Computed values

Formula  Symmetry  Method  Long-wavelength refractive index  High-frequency dielectric constant  RI at 589 nm  Long-wavelength Δn  Birefringence at 589 nm  Abbe no.
Ba2GeSe2S2  P21/m  r²SCAN+rVV10 shifted to the HSE06 gap  2.29  5.22  2.40  0.109  0.129  14